{"compound": "Sc4CuZn", "space_group": "P4/mmm", "method": "r²SCAN", "energy above hull (E_hull) [meV atom⁻¹]": 59, "cohesion energy [eV atom⁻¹]": 3.77, "density of states at the Fermi level [per eV per atom]": 0.82, "Sommerfeld parameter γ from the bare DOS at EF [mJ/(mol K²)]": 11.52, "ρ [g/cm3]": 4.23}
{"compound": "Co-Sn compound Co5Sn7", "space_group": "I4mm", "method": "r²SCAN", "energy above hull (E_hull) [meV atom⁻¹]": 80, "cohesion energy [eV atom⁻¹]": 3.79, "density of states at the Fermi level [per eV per atom]": 0.41, "Sommerfeld parameter γ from the bare DOS at EF [mJ/(mol K²)]": 11.5, "ρ [g/cm3]": 8.80, "formation energy with SOC [eV atom⁻¹]": 0.082}
{"compound": "Y-Zr-Rh compound YZrRh", "space_group": "P-62m", "method": "r²SCAN", "energy above hull (E_hull) [meV atom⁻¹]": 59, "cohesion energy [eV atom⁻¹]": 5.69, "density of states at the Fermi level [per eV per atom]": 1.02, "Sommerfeld parameter γ from the bare DOS at EF [mJ/(mol K²)]": 7.20, "ρ [g/cm3]": 7.04}
{"compound": "manganese titanium telluride (MnTiTe4)", "space_group": "P2/m", "method": "r²SCAN+rVV10", "energy above hull (E_hull) [meV atom⁻¹]": 27, "cohesion energy [eV atom⁻¹]": 3.66, "density of states at the Fermi level [per eV per atom]": 0.41, "Sommerfeld parameter γ from the bare DOS at EF [mJ/(mol K²)]": 5.82, "ρ [g/cm3]": 6.25, "formation energy with SOC [eV atom⁻¹]": -0.594}
{"compound": "Ta-Nb-W compound TaNbW4", "space_group": "C2/m", "method": "r²SCAN", "energy above hull (E_hull) [meV atom⁻¹]": 0.0, "cohesion energy [eV atom⁻¹]": 7.80, "density of states at the Fermi level [per eV per atom]": 0.36, "Sommerfeld parameter γ from the bare DOS at EF [mJ/(mol K²)]": 5.10, "ρ [g/cm3]": 16.94, "formation energy with SOC [eV atom⁻¹]": -0.081}
{"compound": "yttrium copper germanide (Y3CuGe2)", "space_group": "Pnma", "method": "r²SCAN", "energy above hull (E_hull) [meV atom⁻¹]": 11, "cohesion energy [eV atom⁻¹]": 4.83, "density of states at the Fermi level [per eV per atom]": 0.54, "Sommerfeld parameter γ from the bare DOS at EF [mJ/(mol K²)]": 7.62, "ρ [g/cm3]": 5.77}
{"compound": "lanthanum iridium arsenide (La3IrAs)", "space_group": "Cmcm", "method": "r²SCAN+rVV10", "energy above hull (E_hull) [meV atom⁻¹]": 112, "cohesion energy [eV atom⁻¹]": 5.68, "density of states at the Fermi level [per eV per atom]": 0.69, "Sommerfeld parameter γ from the bare DOS at EF [mJ/(mol K²)]": 8.15, "ρ [g/cm3]": 7.78, "formation energy with SOC [eV atom⁻¹]": -0.996}
{"compound": "Mg8CuAu2", "space_group": "C2/m", "method": "r²SCAN", "energy above hull (E_hull) [meV atom⁻¹]": 49, "cohesion energy [eV atom⁻¹]": 2.51, "density of states at the Fermi level [per eV per atom]": 0.30, "Sommerfeld parameter γ from the bare DOS at EF [mJ/(mol K²)]": 7.7, "ρ [g/cm3]": 5.12, "formation energy with SOC [eV atom⁻¹]": -0.304}
{"compound": "Y-Ga-Al compound Y2Ga2Al", "space_group": "C2/m", "method": "r²SCAN", "energy above hull (E_hull) [meV atom⁻¹]": 14, "cohesion energy [eV atom⁻¹]": 4.20, "density of states at the Fermi level [per eV per atom]": 0.47, "Sommerfeld parameter γ from the bare DOS at EF [mJ/(mol K²)]": 5.60, "ρ [g/cm3]": 5.26}
{"compound": "Fe-Ir-Cu compound Fe2IrCu", "space_group": "Cmmm", "method": "r²SCAN", "energy above hull (E_hull) [meV atom⁻¹]": 89, "cohesion energy [eV atom⁻¹]": 5.13, "density of states at the Fermi level [per eV per atom]": 0.51, "Sommerfeld parameter γ from the bare DOS at EF [mJ/(mol K²)]": 4.80, "ρ [g/cm3]": 11.95, "formation energy with SOC [eV atom⁻¹]": -0.042}
{"compound": "thulium molybdenum silicide (Tm2Mo3Si4)", "space_group": "P2_1/c", "method": "r²SCAN", "energy above hull (E_hull) [meV atom⁻¹]": 7, "density of states at the Fermi level [per eV per atom]": 0.29, "Sommerfeld parameter γ from the bare DOS at EF [mJ/(mol K²)]": 6.21, "ρ [g/cm3]": 8.32}
{"compound": "Nb-V-Pd compound NbVPd", "space_group": "P-1", "method": "r²SCAN", "energy above hull (E_hull) [meV atom⁻¹]": 79, "cohesion energy [eV atom⁻¹]": 5.24, "density of states at the Fermi level [per eV per atom]": 0.87, "Sommerfeld parameter γ from the bare DOS at EF [mJ/(mol K²)]": 6.15, "ρ [g/cm3]": 9.04}
{"compound": "Mo-Mn-Ni compound MoMnNi2", "space_group": "I4/mmm", "method": "r²SCAN", "energy above hull (E_hull) [meV atom⁻¹]": 154, "cohesion energy [eV atom⁻¹]": 4.56, "density of states at the Fermi level [per eV per atom]": 0.94, "Sommerfeld parameter γ from the bare DOS at EF [mJ/(mol K²)]": 8.84, "ρ [g/cm3]": 9.09}
{"compound": "Ca-Y-Pd compound Ca3YPd4", "space_group": "P4/mmm", "method": "r²SCAN", "energy above hull (E_hull) [meV atom⁻¹]": 2, "cohesion energy [eV atom⁻¹]": 4.08, "density of states at the Fermi level [per eV per atom]": 0.33, "Sommerfeld parameter γ from the bare DOS at EF [mJ/(mol K²)]": 6.24, "ρ [g/cm3]": 6.10}
{"compound": "Ba-Pd-Ag-In compound BaPd2AgIn4", "space_group": "R-3m", "method": "r²SCAN", "energy above hull (E_hull) [meV atom⁻¹]": 79, "cohesion energy [eV atom⁻¹]": 3.30, "density of states at the Fermi level [per eV per atom]": 0.41, "Sommerfeld parameter γ from the bare DOS at EF [mJ/(mol K²)]": 7.84, "ρ [g/cm3]": 7.89}
{"compound": "Sr-Mg compound Sr2Mg3", "space_group": "Cmce", "method": "r²SCAN", "energy above hull (E_hull) [meV atom⁻¹]": 65, "cohesion energy [eV atom⁻¹]": 1.78, "density of states at the Fermi level [per eV per atom]": 0.74, "Sommerfeld parameter γ from the bare DOS at EF [mJ/(mol K²)]": 8.75, "ρ [g/cm3]": 2.31}